Formula	Space group	Method	Result
monoclinic Cu₂AuF₆	C2/c	r2SCAN+U	avg. Bader vol. (Cu) 9.5 Å^3; avg. Bader vol. (Au) 24.2 Å^3; avg. Bader vol. (F) 14.6 Å^3
tetragonal TiNb₄Rh₅	P4/mmm	r2SCAN	avg. Bader vol. (Ti) 8.8 Å^3; avg. Bader vol. (Nb) 13.8 Å^3; avg. Bader vol. (Rh) 18.1 Å^3
orthorhombic Zr₄FeN₂	Cmcm	r2SCAN	avg. Bader vol. (Zr) 14.4 Å^3; avg. Bader vol. (Fe) 22.4 Å^3; avg. Bader vol. (N) 12.9 Å^3
orthorhombic Pt₂SnBi	Pmmn	r2SCAN	avg. Bader vol. (Pt) 22.3 Å^3; avg. Bader vol. (Sn) 18.2 Å^3; avg. Bader vol. (Bi) 23.7 Å^3
orthorhombic LaMg₄Co	Pmma	r2SCAN	avg. Bader vol. (La) 28.6 Å^3; avg. Bader vol. (Mg) 14.3 Å^3; avg. Bader vol. (Co) 46.9 Å^3
monoclinic C₁₈H₁₈Cl₂N₂	P2₁/c	r2SCAN+rVV10	avg. Bader vol. (C) 9.8 Å^3; avg. Bader vol. (H) 6.6 Å^3; avg. Bader vol. (N) 15.3 Å^3; avg. Bader vol. (Cl) 31.3 Å^3
monoclinic Rb₂Li₂HfSe₄	C2/m	r2SCAN+rVV10	avg. Bader vol. (Rb) 27.6 Å^3; avg. Bader vol. (Li) 3.5 Å^3; avg. Bader vol. (Hf) 13.7 Å^3; avg. Bader vol. (Se) 37.5 Å^3
tetragonal Zr₅Mn₄Fe	P4/mmm	r2SCAN	avg. Bader vol. (Zr) 17.0 Å^3; avg. Bader vol. (Mn) 20.5 Å^3; avg. Bader vol. (Fe) 18.6 Å^3